## V-Fe-Ru compound V3FeRu4 (space group R-3m, No. 166)
DFT (r2SCAN) results
density of electronic states at ε_F: 0.75 per eV per atom

## ordered Bi2Se2.5S0.5 (space group C2/m, No. 12)
r2SCAN with spin–orbit coupling results
remark: The undoped crystal's own electrons and holes change the coefficient by 10 μV/K or more up to 10²⁰ per cm³ at 300 K, up to 10²¹ at 600 K and up to 10²¹ at 900 K, and the second set's often at heavier doping and lower temperature too. Those values, of which some even have their sign reversed, hang on the overlap, and on giving electrons and holes the same relaxation time. r2SCAN can close a real gap. HSE06 gives these bands a gap of 0.07 eV
Seebeck coefficient at zero doping and T = 300 K: -26 μV/K
Seebeck coefficient at zero doping and T = 600 K: -65 μV/K
Seebeck coefficient at zero doping and T = 900 K: -74 μV/K